Ca2MgGa6 (P-3m1) was studied in DFT-r2SCAN, where its real part of the dielectric constant at a wavelength of 633 nm equals -8.9 and its imaginary part of the relative permittivity at 633 nm equals 20. HfGe2O6 (C2/c) was studied in DFT-r2SCAN, where its phonon cut-off frequency ν_max equals 996 cm⁻¹, its highest long-wavelength LO phonon frequency ωLO equals 996 cm⁻¹, its mean vibrational frequency equals 404 cm⁻¹, its Debye temperature θD from the average phonon frequency equals 776 K, its maximum phonon gap equals 70 cm⁻¹ and its E_ZPE equals 75.2 meV per atom. Within DFT-r2SCAN, Zr6Pd16Al7 (Fm-3m) is found to have a zirconium electric field gradient (Vzz) of 5.51 ×10²¹ V/m², a Zr quadrupolar asymmetry parameter ηQ of 0.00, a Zr NQCC (absolute value) of 23.5 MHz and a frequency of the uppermost Zr NQR line of 7.04 MHz. Within DFT-r2SCAN, Sr3Rh2O6 (R-3c) is found to have an rms vibrational amplitude of strontium along a single axis at T = 0 K of 0.039 Å, an rms vibrational amplitude of rhodium along a single axis at T = 0 K of 0.032 Å and an rms vibrational amplitude of oxygen along a single axis at T = 0 K of 0.056 Å. Within DFT-HSE06, Ti3Sn (Pm-3m) is found to have a lowest zone-center optical phonon frequency (negative if imaginary) of 127.3 cm⁻¹. Within derived from AMSET without the carriers' screening of phonons (r²SCAN's bands fitted to HSE06's, with spin-orbit coupling), and from the phonons' Boltzmann equation (r²SCAN), CaZn2As2 (P-3m1) (temperature: 300) is found to have a maximum n-type thermoelectric figure of merit at 600 K (κL scaled from 300 K) of 0.64. Within DFT-r2SCAN, La5Pt2In4 (Pbam) is found to have a total spin magnetization with SOC of 0.32 μB per formula unit. PtS2 (P6_3mc) was studied in r²SCAN+rVV10, where its K/G equals 1.67, its longitudinal acoustic velocity equals 3.51 km s⁻¹, its transverse elastic wave velocity vt equals 2.02 km s⁻¹, its average speed of sound equals 2.25 km s⁻¹, its θD equals 249 K and its κph,min equals 0.58 W/m-K. Within DFT-r2SCAN, MgAuIn (P-62m) is found to have a wavelength of the dip in R(λ) of 640 nm and a reflectivity at the bottom of the spectral dip of 64 %. Within DFT-r2SCAN, ordered Si0.5Ge0.5 (100) (Pnnm) (11.1 Å layer with hydrogen surface passivation) is found to have a conduction band minimum below the vacuum level of 3.57 eV. Within r²SCAN+U, Sr5Pu3O12 (Amm2) is found to have a net magnetization of 0.50 μB/atom. TiMo3 (Immm) was studied in DFT-HSE06, where its mean atomic volume equals 15.4 Å³/atom.